Pb2CdSnTe4 (R3m), +1% uniaxial strain along [0001] / SevenNet-l3i5 (machine-learned potential) / lowest optical phonon at the zone centre (negative if imaginary): 23.82 cm⁻¹
Cd2Zn3S5 (cadmium zinc sulfide) (Imm2, no. 44) / DFT-PBEsol / lowest optical phonon at the zone centre (negative if imaginary): 47.64 cm⁻¹ / mean lattice thermal conductivity at 300 K: 11.26 W/(m K) / mean lattice thermal conductivity at 300 K with a single isotope of each element: 11.81 W/(m K)